DFT results

1. KIn2Sb2 in R-3m, no. 166: r2SCAN+rVV10 cell volume V (hexagonal axes) 527.4 Å³, number of atoms in the cell 15, volume per atom 35.16 Å³
2. PbCaHfSnO6 in F-43m: vdW-DF-C09 cell volume V (40 atoms) 548.0 Å³
3. SrPbScOsO6 in Cm: r2SCAN cell volume V 257.8 Å³, number of atoms in the cell 20
4. CsLiHgTe2 in I-4m2, no. 119: PET-MAD-S 1.6 (machine-learned potential) cell volume V 342.3 Å³, number of formula units Z 2
5. TlRbSe in F-43m, no. 216: HSE06 cell volume V (12 atoms) 481.3 Å³, volume per atom 40.11 Å³
6. NbW2AlN4 in P3m1, no. 156: LDA cell volume V 91.66 Å³, number of atoms in the cell 8
7. Ga6As5N in P31m, no. 157: PET-MAD-S 1.6 (machine-learned potential) cell volume V (12 atoms) 245.2 Å³, volume per atom 20.43 Å³
8. K2Ni3S4 in Fddd, no. 70: r2SCAN cell volume V (Z = 8) 1500 Å³
9. CoTi3S6 in R-3, no. 148: r2SCAN cell volume V (hexagonal axes, Z = 3) 514.8 Å³
10. FeCoSi in P-3m1, no. 164: r2SCAN cell volume V 64.08 Å³, number of atoms in the cell 6, volume per atom 10.68 Å³
11. CuFeCl6 in P2/c, no. 13: r2SCAN+rVV10 cell volume V 357.9 Å³, number of atoms in the cell 16, volume per atom 22.37 Å³
12. In2GaAlP4 in Pc: r2SCAN cell volume V 366.2 Å³, number of formula units Z 2